DFT results

Q: What does r²SCAN give for TiVC2 [P63/mmc, hexagonal]?
A: The wavelength of the reflectance dip is 420 nm and the reflectivity at the dip is 43 %.